Calculated properties

| formula | space group | case | functional | result |
|---|---|---|---|---|
| Eu(OH)Br | C2/m | - | r2SCAN | phonon free energy at 50 K 97 meV/atom; phonon free energy at 100 K 92 meV/atom; phonon free energy at 200 K 73 meV/atom; phonon free energy at 298 K 45 meV/atom; phonon free energy at 600 K -76 meV/atom; phonon free energy at 1000 K -289 meV/atom |
| LaYSe2 | R3m | - | HSE06 | theoretical electronic band gap 0.00 eV |
| HgMn5Br12 | C2/m | - | r2SCAN+U+rVV10 | hole effective mass along the b axis 1.8 m₀; effective mass of holes in the a direction 1.8 m₀ |
| Ca5LaCu16Al7 | I4mm | - | r2SCAN | theoretical density 5.37 g/cc; ΔE vs. competing phases 41 meV/atom; E_coh 3.76 eV per atom; DOS at EF 0.43 per eV per atom |
| Ga27As26N | P1 | - | r2SCAN | ΔEf -0.43 eV per atom |
| Ni3Te4 | C2/m | - | r2SCAN | V/N 20.4 Å³ per atom |
| Pb3Si2B6O16 | P-1 | - | r2SCAN | silicon electric field gradient (Vzz) -1.34 ×10²¹ V/m²; EFG asymmetry parameter η at the Si site 0.94 |
| CdSnBi2 | I-42d | (213) face | r2SCAN | specific surface energy 0.37 J m⁻² |